Simulation summary

Calculations on SnSeS in C2/m with r²SCAN+rVV10 yield a cell volume of 300.8 Å³ and a number of atoms in the cell of 12. Calculations on 3R-AgAlO2 with DFT-r2SCAN yield a cell volume (hexagonal axes) of 132.1 Å³ and a number of formula units Z of 3. With DFT-PBEsol, we obtain for orthorhombic La3S4 in No. 65 a cell volume (Z = 2) of 393.2 Å³. With DFT (LDA), we obtain for tetragonal HfTiSi in No. 129 a cell volume of 97.97 Å³ and a number of atoms in the cell of 6.